[r2SCAN+rVV10] NpInCsSe3 (P2_1/m): nearest-neighbour bond length d(In–Se) = 2.68 Å, nearest-neighbour bond length d(Np–Se) = 2.88 Å, nearest-neighbour bond length d(Cs–Se) = 3.61 Å
[r²SCAN] zirconium pyrovanadate (Pa-3): nearest-neighbour bond length d(V–O) = 1.69 Å, nearest-neighbour bond length d(Zr–O) = 2.08 Å
[r²SCAN] CaMg(PO4)F (C2/c): nearest-neighbour bond length d(P–O) = 1.55 Å, nearest-neighbour bond length d(Mg–F) = 1.88 Å, nearest-neighbour bond length d(Ca–F) = 2.21 Å
[r²SCAN] BaSbO4B (Pnma): nearest-neighbour bond length d(B–O) = 1.37 Å, nearest-neighbour bond length d(Sb–O) = 1.90 Å, nearest-neighbour bond length d(Ba–O) = 2.75 Å
[r²SCAN] Ag2Mg3Ba (C2/m): nearest-neighbour bond length d(Mg–Ag) = 2.76 Å, nearest-neighbour Ag–Ag distance = 2.81 Å, nearest-neighbour bond length d(Ba–Ag) = 3.59 Å
[r2SCAN+U+rVV10] CH10Cl3MnNO2 (P2_1/c): nearest-neighbour bond length d(H–O) = 0.98 Å, nearest-neighbour bond length d(N–H) = 1.03 Å, nearest-neighbour bond length d(H–C) = 1.08 Å, nearest-neighbour bond length d(H–Cl) = 2.11 Å, nearest-neighbour bond length d(Mn–O) = 2.21 Å, nearest-neighbour bond length d(Mn–Cl) = 2.51 Å
[r²SCAN] Au2Ca5N4 (P4/ncc): nearest-neighbour bond length d(Au–N) = 2.08 Å, nearest-neighbour bond length d(Ca–N) = 2.36 Å
[r2SCAN+rVV10] La3Sb2S (Fddd): nearest-neighbour bond length d(La–S) = 3.07 Å, nearest-neighbour bond length d(La–Sb) = 3.16 Å
[r²SCAN] Lu7GdO12 (I2_12_12_1): nearest-neighbour bond length d(Lu–O) = 2.19 Å, nearest-neighbour bond length d(Gd–O) = 2.26 Å
[r2SCAN+rVV10] K3I2Br (Immm): nearest-neighbour bond length d(K–Br) = 3.30 Å, nearest-neighbour bond length d(K–I) = 3.44 Å
[r²SCAN] Ta3Mn8Ga (P3m1): nearest-neighbour Mn–Mn distance = 2.37 Å, nearest-neighbour bond length d(Ta–Mn) = 2.80 Å, nearest-neighbour bond length d(Mn–Ga) = 2.81 Å
[r2SCAN+rVV10] BaEuPBr (R3m): nearest-neighbour bond length d(Eu–P) = 2.96 Å, nearest-neighbour bond length d(Ba–P) = 3.14 Å, nearest-neighbour bond length d(Eu–Br) = 3.26 Å